Computed values

According to r2SCAN+rVV10, melt-quenched amorphous AgTe (atomic ratio Ag:Te = 14:86) (remark: a learned potential made the glass) has a harmonic heat capacity (500 K) of 0.199 J/(g K) and a harmonic heat capacity (600 K) of 0.199 J/(g K).
At the r2SCAN+rVV10 level, BiSiTe3 (space group R-3) shows a percent change of axes for 1 percent of volume (a) of 0.15 and a percent change of axes for 1 percent of volume (c) of 0.70.